First-principles data

r2SCAN run on HfTi2Ir2In3 (Amm2) finished: field gradient Vzz (Ti) = 5.08 ×10²¹ V/m², field gradient's asymmetry (Ti) = 0.38
r2SCAN run on Zn₂MgSr₂Ba₅ (P4/mbm) finished: field gradient Vzz (Sr) = 1.68 ×10²¹ V/m², field gradient's asymmetry (Sr) = 0.95, quadrupole coupling size (Sr) = 12.4 MHz, highest NQR line (Sr) = 1.90 MHz, field gradient Vzz (Mg) = -0.30 ×10²¹ V/m², field gradient's asymmetry (Mg) = 0.42
r2SCAN+rVV10 run on Cd₃K₂Ge₂S₈ (C2) finished: field gradient Vzz (K) = 0.50 ×10²¹ V/m², field gradient's asymmetry (K) = 0.80, quadrupole coupling size (K) = 0.724 MHz, highest NQR line (K) = 0.399 MHz, field gradient Vzz (Ge) = 2.79 ×10²¹ V/m², field gradient's asymmetry (Ge) = 0.94
r2SCAN run on Cs2ZnZr2F12·6H2O (P21/c) finished: field gradient Vzz (Cs) = 4.33 ×10²¹ V/m², field gradient's asymmetry (Cs) = 0.86, quadrupole coupling size (Cs) = 0.359 MHz, highest NQR line (Cs) = 0.071 MHz, field gradient Vzz (Zn) = 1.33 ×10²¹ V/m², field gradient's asymmetry (Zn) = 0.95
r2SCAN run on Ag₃PS₄ (silver thiophosphate) (Pmn2₁) finished: field gradient Vzz (P) = -0.24 ×10²¹ V/m², field gradient's asymmetry (P) = 0.01
r2SCAN run on YHfGe4 (Amm2) finished: field gradient Vzz (Y) = 1.84 ×10²¹ V/m², field gradient's asymmetry (Y) = 0.91, field gradient Vzz (Hf) = 4.20 ×10²¹ V/m², field gradient's asymmetry (Hf) = 0.03, quadrupole coupling size (Hf) = 342 MHz, highest NQR line (Hf) = 73.3 MHz
r2SCAN run on AuSr₂F₆ (Cmce) finished: field gradient Vzz (Sr) = 1.75 ×10²¹ V/m², field gradient's asymmetry (Sr) = 0.81, quadrupole coupling size (Sr) = 12.9 MHz, highest NQR line (Sr) = 2.04 MHz
r2SCAN run on ZrAuGaSn (Pmmm) finished: field gradient Vzz (Zr) = -2.41 ×10²¹ V/m², field gradient's asymmetry (Zr) = 0.23, quadrupole coupling size (Zr) = 10.3 MHz, highest NQR line (Zr) = 3.04 MHz, field gradient Vzz (Ga) = 10.0 ×10²¹ V/m², field gradient's asymmetry (Ga) = 0.28
r2SCAN run on Sn₂PdMgSr (I-4m2) finished: field gradient Vzz (Sn) = -10.9 ×10²¹ V/m², field gradient's asymmetry (Sn) = 0.49
r2SCAN run on SnCuPt₄ (C2/m) finished: field gradient Vzz (Cu) = 2.26 ×10²¹ V/m², field gradient's asymmetry (Cu) = 0.38, quadrupole coupling size (Cu) = 12.0 MHz, highest NQR line (Cu) = 6.15 MHz, field gradient Vzz (Sn) = -5.64 ×10²¹ V/m², field gradient's asymmetry (Sn) = 0.59
r2SCAN+rVV10 run on SnSrF₄ (P4/nmm) finished: field gradient Vzz (Sr) = 3.36 ×10²¹ V/m², field gradient's asymmetry (Sr) = 0.00, quadrupole coupling size (Sr) = 24.8 MHz, highest NQR line (Sr) = 4.13 MHz, field gradient Vzz (Sn) = -27.7 ×10²¹ V/m², field gradient's asymmetry (Sn) = 0.00
r2SCAN run on Pd₃ZrGe₂ (Pmc2₁) finished: field gradient Vzz (Zr) = -1.93 ×10²¹ V/m², field gradient's asymmetry (Zr) = 0.94, quadrupole coupling size (Zr) = 8.23 MHz, highest NQR line (Zr) = 2.20 MHz